Simulation summary

We ran r²SCAN on CaLaIr (Pnma) and found that its density of states at the Fermi energy including spin-orbit interaction is 0.38 per eV per atom and its E_coh with spin-orbit coupling is 4.63 eV atom⁻¹.
We ran r²SCAN on Ba3Sc2TaO9 (P-3m1) and found that its density of states at the Fermi energy including spin-orbit interaction is 0.30 per eV per atom.
We ran r²SCAN+rVV10 on Ba3Pt2Bi3 (Cmcm) and found that its density of states at the Fermi energy including spin-orbit interaction is 0.39 per eV per atom.
When Cu2ZrTe2S (C2/m) is calculated with r²SCAN, the density of states at the Fermi energy including spin-orbit interaction is 0.04 per eV per atom.
We ran r²SCAN on Zr2TaZn (Pmmm) and found that its density of states at the Fermi energy including spin-orbit interaction is 0.85 per eV per atom and its E_coh with spin-orbit coupling is 5.12 eV atom⁻¹.
When Na3CePa2Se6 (C2/m) is calculated with r²SCAN+rVV10, the density of states at the Fermi energy including spin-orbit interaction is 0.38 per eV per atom.
When MgPd2Sb2 (Pmmn) is calculated with r²SCAN, the density of states at the Fermi energy including spin-orbit interaction is 0.51 per eV per atom.
We ran r²SCAN on Ta3Al2C (P4132) and found that its density of states at the Fermi energy including spin-orbit interaction is 0.30 per eV per atom and its E_coh with spin-orbit coupling is 6.76 eV atom⁻¹.
We ran r²SCAN on KBa2Os3O12 (R-3m) and found that its density of states at the Fermi energy including spin-orbit interaction is 0.12 per eV per atom.
When Ca4TlPbN2 (Amm2) is calculated with r²SCAN, the density of states at the Fermi energy including spin-orbit interaction is 0.19 per eV per atom.
We ran r²SCAN on La8IrPt5 (I-4) and found that its density of states at the Fermi energy including spin-orbit interaction is 0.94 per eV per atom and its E_coh with spin-orbit coupling is 5.53 eV atom⁻¹.
When W2AlSi (P4mm) is calculated with r²SCAN, the density of states at the Fermi energy including spin-orbit interaction is 0.28 per eV per atom and the E_coh with spin-orbit coupling is 6.00 eV atom⁻¹.